Calculated properties

crystal  symmetry  theory  remark  result
Ca₂SF₂  P3̄m1  HSE  -  lattice thermal conductivity along a at 300 K by the Boltzmann equation in HSE06 4.71 W/(m K); lattice thermal conductivity along b at 300 K by the Boltzmann equation in HSE06 4.71 W/(m K); lattice thermal conductivity along c at 300 K by the Boltzmann equation in HSE06 6.06 W/(m K); free path beyond which half of the heat is carried at 300 K by the Boltzmann equation in HSE06 11.5 nm; mean lattice thermal conductivity with one isotope of each element at 300 K by the Boltzmann equation in HSE06 5.20 W/(m K); share of the heat-carrying phonons' scattering that is by four-phonon collisions at 300 K by the Boltzmann equation in HSE06 13.5 %
Sr4PdO6  R-3c  HSE  -  lattice thermal conductivity along a at 300 K by the Boltzmann equation in HSE06 3.14 W/(m K); lattice thermal conductivity along b at 300 K by the Boltzmann equation in HSE06 3.14 W/(m K); lattice thermal conductivity along c at 300 K by the Boltzmann equation in HSE06 3.93 W/(m K); free path beyond which half of the heat is carried at 300 K by the Boltzmann equation in HSE06 16.6 nm; mean lattice thermal conductivity with one isotope of each element at 300 K by the Boltzmann equation in HSE06 3.41 W/(m K); share of the heat-carrying phonons' scattering that is by four-phonon collisions at 300 K by the Boltzmann equation in HSE06 6.3 %
Ga3AlP4  I-42m  HSE  -  lattice thermal conductivity along a at 300 K by the Boltzmann equation in HSE06 57.99 W/(m K); lattice thermal conductivity along b at 300 K by the Boltzmann equation in HSE06 57.99 W/(m K); lattice thermal conductivity along c at 300 K by the Boltzmann equation in HSE06 58.77 W/(m K); free path beyond which half of the heat is carried at 300 K by the Boltzmann equation in HSE06 826.9 nm; mean lattice thermal conductivity with one isotope of each element at 300 K by the Boltzmann equation in HSE06 59.93 W/(m K); share of the heat-carrying phonons' scattering that is by four-phonon collisions at 300 K by the Boltzmann equation in HSE06 7.5 %
CaV₂O₆  C2/m  HSE  -  lattice thermal conductivity along a at 300 K by the Boltzmann equation in HSE06 2.07 W/(m K); lattice thermal conductivity along b at 300 K by the Boltzmann equation in HSE06 5.88 W/(m K); lattice thermal conductivity along c at 300 K by the Boltzmann equation in HSE06 3.15 W/(m K); free path beyond which half of the heat is carried at 300 K by the Boltzmann equation in HSE06 4.9 nm; mean lattice thermal conductivity with one isotope of each element at 300 K by the Boltzmann equation in HSE06 3.65 W/(m K); share of the heat-carrying phonons' scattering that is by four-phonon collisions at 300 K by the Boltzmann equation in HSE06 27.8 %
CaPbTi₂O₆  Amm2  HSE  -  lattice thermal conductivity along a at 300 K by the Boltzmann equation in HSE06 4.93 W/(m K); lattice thermal conductivity along b at 300 K by the Boltzmann equation in HSE06 4.21 W/(m K); lattice thermal conductivity along c at 300 K by the Boltzmann equation in HSE06 2.68 W/(m K); free path beyond which half of the heat is carried at 300 K by the Boltzmann equation in HSE06 11.2 nm; mean lattice thermal conductivity with one isotope of each element at 300 K by the Boltzmann equation in HSE06 3.95 W/(m K); share of the heat-carrying phonons' scattering that is by four-phonon collisions at 300 K by the Boltzmann equation in HSE06 7.2 %
CoAs₂O₆  P3̄1m  HSE  without scattering by spins  lattice thermal conductivity along a at 300 K by the Boltzmann equation in HSE06 23.48 W/(m K); lattice thermal conductivity along b at 300 K by the Boltzmann equation in HSE06 23.48 W/(m K); lattice thermal conductivity along c at 300 K by the Boltzmann equation in HSE06 10.69 W/(m K); mean lattice thermal conductivity with one isotope of each element at 300 K by the Boltzmann equation in HSE06 19.24 W/(m K); lattice thermal conductivity in its best direction at 300 K by the Boltzmann equation in HSE06 23.48 W/(m K)